DFT results

K₂Ni₃F₈ (C2/m, no. 12)
functional: r2SCAN+U
mean Bader charge (K): 0.91 e
mean Bader charge (Ni): 1.48 e
mean Bader charge (F): -0.78 e

SmAgSi (P-62m, no. 189)
functional: r²SCAN
mean Bader charge (Sm): 1.50 e
mean Bader charge (Ag): -0.44 e
mean Bader charge (Si): -1.06 e

Fr3TlF6 (P21/c)
functional: r²SCAN
mean Bader charge (Fr): 0.94 e
mean Bader charge (Tl): 1.90 e
mean Bader charge (F): -0.79 e

Ti₂Ni (I4/mcm, no. 140)
functional: r²SCAN
mean Bader charge (Ti): 0.84 e
mean Bader charge (Ni): -1.67 e

BaTi₈O₁₆ (C2/c, no. 15)
functional: r2SCAN+U
mean Bader charge (Ba): 1.73 e
mean Bader charge (Ti): 2.31 e
mean Bader charge (O): -1.26 e

Y₂FeRu₃ (R-3m, no. 166)
functional: r²SCAN
mean Bader charge (Y): 1.58 e
mean Bader charge (Fe): -0.07 e
mean Bader charge (Ru): -1.03 e

Sr₂Ni₂Ag (Immm, no. 71)
functional: r²SCAN
mean Bader charge (Sr): 1.24 e
mean Bader charge (Ni): -0.81 e
mean Bader charge (Ag): -0.86 e

Mg2O(SO4) (C2/m)
functional: r²SCAN
mean Bader charge (Mg): 1.77 e
mean Bader charge (S): 4.12 e
mean Bader charge (O): -1.53 e

La₃Pd₅Al₆ (Pmmn, no. 59)
functional: r²SCAN
mean Bader charge (La): 1.43 e
mean Bader charge (Pd): -2.11 e
mean Bader charge (Al): 1.04 e

Ba₃Si₅ (Cmcm, no. 63)
functional: r²SCAN
mean Bader charge (Ba): 1.21 e
mean Bader charge (Si): -0.72 e

Ba₂VF₆ (P2₁/c, no. 14)
functional: r2SCAN+U
mean Bader charge (Ba): 1.72 e
mean Bader charge (V): 1.58 e
mean Bader charge (F): -0.84 e

Co₃(AsO₄)₂·8H₂O (C2/m, no. 12)
functional: r2SCAN+U+rVV10
mean Bader charge (Co): 1.46 e
mean Bader charge (H): 0.64 e
mean Bader charge (As): 2.79 e
mean Bader charge (O): -1.26 e

Mg₄Ag₅Al (P4/mmm, no. 123)
functional: r²SCAN
mean Bader charge (Mg): 1.56 e
mean Bader charge (Ag): -1.46 e
mean Bader charge (Al): 1.10 e

Na2UGeSe4 (P2/m)
functional: r2SCAN+rVV10
mean Bader charge (Na): 0.86 e
mean Bader charge (U): 1.95 e
mean Bader charge (Ge): 0.78 e
mean Bader charge (Se): -1.11 e

HfTa₅Ru₆ (Cmmm, no. 65)
functional: r²SCAN
mean Bader charge (Hf): 1.59 e
mean Bader charge (Ta): 1.18 e
mean Bader charge (Ru): -1.25 e

K₂MnTe₂ (Ibam, no. 72)
functional: r2SCAN+rVV10
mean Bader charge (K): 0.79 e
mean Bader charge (Mn): 0.87 e
mean Bader charge (Te): -1.23 e

C₁₂H₁₂N₂O₁₆Yb₂ (P-1, no. 2)
functional: r2SCAN+rVV10
mean Bader charge (N): -1.29 e
mean Bader charge (H): 0.28 e
mean Bader charge (Yb): 2.29 e
mean Bader charge (C): 1.25 e
mean Bader charge (O): -1.27 e

SrPb₂S₃ (Immm, no. 71)
functional: r2SCAN+rVV10
mean Bader charge (Sr): 1.52 e
mean Bader charge (Pb): 1.05 e
mean Bader charge (S): -1.21 e

Pb₆B₁₀O₂₁ (P-1, no. 2)
functional: r²SCAN
mean Bader charge (Pb): 1.45 e
mean Bader charge (B): 2.42 e
mean Bader charge (O): -1.57 e

HfTi₂Rh₃ (P4/mmm, no. 123)
functional: r²SCAN
mean Bader charge (Hf): 1.45 e
mean Bader charge (Ti): 1.48 e
mean Bader charge (Rh): -1.47 e

Ba3Ga2Bi4 (C2/c)
functional: r2SCAN+rVV10
mean Bader charge (Ba): 1.29 e
mean Bader charge (Ga): 0.22 e
mean Bader charge (Bi): -1.07 e

Ag₃As₁₁ (Cm, no. 8)
functional: r2SCAN+rVV10
mean Bader charge (Ag): 0.15 e
mean Bader charge (As): -0.04 e

Tl₂Po₅ (C2/m, no. 12)
functional: r2SCAN+rVV10
mean Bader charge (Tl): 0.39 e
mean Bader charge (Po): -0.15 e

Hf₂Ni₂Cu (Immm, no. 71)
functional: r²SCAN
mean Bader charge (Hf): 1.47 e
mean Bader charge (Ni): -1.20 e
mean Bader charge (Cu): -0.53 e